DFT results

## CuPt2S4 (P2/m), F on S's site, site 2m at 0.25 0 0.76, in the growth that favours it most
r2SCAN with HSE06 band edges results
formation energy with Fermi level in mid gap: 1.03 eV